Simulation summary

Calculations on a-Ta$_{12.4}$Ga$_{8.5}$Ti$_{7.2}$Si$_{4.6}$O$_{67.3}$ with r2SCAN+rVV10 (remark: a learned potential made the glass) yield a mean Born charge (Ga) of 3.25 e, a mean Born charge (O) of -2.23 e, a mean Born charge (Si) of 3.77 e, a mean Born charge (Ta) of 5.82 e and a mean Born charge (Ti) of 4.64 e. Calculations on amorphous germanium-silicon-sulfur (22 at.% Ge, 44 at.% Si and 34 at.% S) with r2SCAN+rVV10 (remark: a learned potential made the glass) yield a mean Born charge (Ge) of 0.61 e, a mean Born charge (S) of -1.88 e and a mean Born charge (Si) of 1.15 e. With r2SCAN+rVV10, we obtain for a-Al$_{27.2}$La$_{12.8}$O$_{60}$ (remark: a learned potential made the glass) a mean Born charge (Al) of 2.69 e, a mean Born charge (La) of 3.96 e and a mean Born charge (O) of -2.07 e. With r2SCAN+rVV10, we obtain for amorphous arsenic-tellurium-selenium (13 at.% As, 39 at.% Te and 48 at.% Se) (remark: a learned potential made the glass) a mean Born charge (As) of 1.71 e, a mean Born charge (Se) of -1.09 e and a mean Born charge (Te) of 0.76 e. With r2SCAN+rVV10, we obtain for a-Si$_{28.8}$Y$_{11.2}$O$_{31.2}$N$_{28.8}$ (remark: a learned potential made the glass) a mean Born charge (N) of -2.41 e, a mean Born charge (O) of -2.07 e, a mean Born charge (Si) of 3.21 e and a mean Born charge (Y) of 3.71 e. Calculations on a-Zr$_{16.3}$Si$_{11.7}$Hf$_{5.3}$O$_{66.7}$ with r2SCAN+rVV10 (remark: a learned potential made the glass) yield a mean Born charge (Hf) of 4.81 e, a mean Born charge (O) of -2.22 e, a mean Born charge (Si) of 3.59 e and a mean Born charge (Zr) of 4.93 e.